compound & space group & case & theory & remark & result \\
\hline
alpha-aluminum oxide & R-3c, no. 167 & (La_Al–Zn_Al) defect complex & r2SCAN & La_Al–Zn_Al(+3) may not be converged; the host may rearrange around La_Al–Zn_Al(+3) & binding energy (energy released on pairing) for (La_Al–Zn_Al)⁺³ from La_Al⁺² + Zn_Al⁺¹ -0.40 eV \\
zincblende Si0.5Ge0.5 & - & (Sn_Ge–v_Si) defect complex, compositionally ordered alloy & HSE06 & Sn_Ge(0) can rearrange into a lower defect & binding energy (energy released on pairing) for (Sn_Ge–v_Si)⁺¹ from Sn_Ge⁰ + v_Si⁺¹ 0.87 eV; binding energy (energy released on pairing) for (Sn_Ge–v_Si)⁰ from Sn_Ge⁰ + v_Si⁰ 0.90 eV; binding energy (energy released on pairing) for (Sn_Ge–v_Si)⁻¹ from Sn_Ge⁰ + v_Si⁻¹ 0.85 eV; binding energy (energy released on pairing) for (Sn_Ge–v_Si)⁻² from Sn_Ge⁰ + v_Si⁻² 1.05 eV \\
InGaZnO4 (IGZO) & P2/m, no. 10 & (N_O–N_O) defect complex, compositionally ordered alloy & HSE06 & N_O–N_O(+4) can rearrange into a lower defect; N_O–N_O(+4) may not be converged; N_O(+4) may not be converged & binding energy (energy released on pairing) for (N_O–N_O)⁺⁴ from N_O⁰ + N_O⁺⁴ 3.24 eV \\
wurtzite aluminum nitride & - & (B_Al–S_N) defect complex & HSE06 & - & binding energy (energy released on pairing) for Fermi level at the valence band maximum 0.56 eV; binding energy (energy released on pairing) for Fermi level in the middle of the gap 1.10 eV; binding energy (energy released on pairing) for Fermi level at the conduction band minimum 1.74 eV; binding energy (energy released on pairing) for neutral defects 1.24 eV \\
monoclinic HfO2 & P21/c & Lu on Hf's site next to Lu on Hf's site & HSE06 & the host may rearrange around Lu_Hf–Lu_Hf(0) & binding energy (energy released on pairing) for (Lu_Hf–Lu_Hf)⁰ from Lu_Hf⁰ + Lu_Hf⁰ 1.15 eV \\
tetragonal rutile tin dioxide & - & (Zn_Sn–Zn_Sn) defect complex & HSE06 & the host may rearrange around Zn_Sn–Zn_Sn(-1) & binding energy (energy released on pairing) for Fermi level in the middle of the gap 0.86 eV \\
4H-silicon carbide & P63mc, no. 186 & (Ga_Si–P_C) defect complex & HSE06 & - & binding energy (energy released on pairing) for Fermi level at the valence band maximum 0.32 eV; binding energy (energy released on pairing) for Fermi level in the middle of the gap 0.55 eV; binding energy (energy released on pairing) for Fermi level at the conduction band minimum 0.55 eV; binding energy (energy released on pairing) for neutral defects 3.46 eV \\
alpha-quartz silica & P3221, no. 154 & (C_O–v_O) defect complex & HSE06 & C_O–v_O(+2) has rearranged away from the named sites; the host may rearrange around C_O–v_O(+2); a lower state of C_O–v_O(+2) may be missing; C_O–v_O(+2) may not be converged & binding energy (energy released on pairing) for (C_O–v_O)⁺² from C_O⁰ + v_O⁺² 0.89 eV \\
bixbyite indium(III) oxide & - & (Sn_In–v_In) defect complex & PBE0 & - & binding energy (energy released on pairing) for (Sn_In–v_In)⁻² from Sn_In⁺¹ + v_In⁻³ 1.21 eV \\
cubic indium phosphide & F-43m, no. 216 & (Sn_In–Sn_In) defect complex & HSE06 & - & binding energy (energy released on pairing) for Fermi level at the valence band maximum -0.29 eV; binding energy (energy released on pairing) for Fermi level in the middle of the gap -0.29 eV; binding energy (energy released on pairing) for Fermi level at the conduction band minimum -0.29 eV; binding energy (energy released on pairing) for neutral defects -0.29 eV \\
monoclinic zirconium dioxide & P21/c, no. 14 & (Ge_Zr–Sc_Zr) defect complex & r2SCAN & - & binding energy (energy released on pairing) for (Ge_Zr–Sc_Zr)⁰ from Ge_Zr⁰ + Sc_Zr⁰ 0.33 eV; binding energy (energy released on pairing) for (Ge_Zr–Sc_Zr)⁻¹ from Ge_Zr⁰ + Sc_Zr⁻¹ 0.08 eV; binding energy (energy released on pairing) for (Ge_Zr–Sc_Zr)⁻³ from Ge_Zr⁻² + Sc_Zr⁻¹ -0.19 eV \\
periclase (magnesium oxide) & - & (B_Mg–v_O) defect complex & PBE0 & B_Mg–v_O can rearrange into a lower defect & binding energy (energy released on pairing) for (B_Mg–v_O)⁺³ from B_Mg⁺¹ + v_O⁺² 0.48 eV; binding energy (energy released on pairing) for (B_Mg–v_O)⁺² from B_Mg⁺¹ + v_O⁺¹ 0.30 eV; binding energy (energy released on pairing) for (B_Mg–v_O)⁺¹ from B_Mg⁺¹ + v_O⁰ 0.21 eV; binding energy (energy released on pairing) for (B_Mg–v_O)⁰ from B_Mg⁰ + v_O⁰ 0.58 eV; binding energy (energy released on pairing) for (B_Mg–v_O)⁻¹ from B_Mg⁻¹ + v_O⁰ 1.04 eV \\